At the r2SCAN shifted to the HSE06 gap level, LaLu<sub>3</sub>S<sub>6</sub> [P2<sub>1</sub>/m, No. 11] shows a static refractive index n(0) of 2.52, an electronic part of the relative permittivity (ε<sub>el</sub>) of 6.34, an index of refraction at 589 nm of 2.68, a birefringence in the long-wavelength limit of 0.023, a birefringence value (Δn) at λ = 589 nm of 0.028 and a direct optical absorption onset E<sub>onset</sub> at 1 μm⁻¹ of 2.54 eV.